First-principles data

We ran r2SCAN+rVV10 on C<sub>11</sub>H<sub>8</sub>Cl<sub>2</sub>N<sub>2</sub>OZn [No. 15] and found that its elastic constant C<sub>44</sub> is 10.3 GPa, its elastic constant C<sub>55</sub> is 9.6 GPa, its elastic constant C<sub>66</sub> is 5.0 GPa, its elastic constant C<sub>15</sub> is 1.5 GPa, its elastic constant C<sub>25</sub> is -1.4 GPa and its elastic constant C<sub>35</sub> is 5.8 GPa.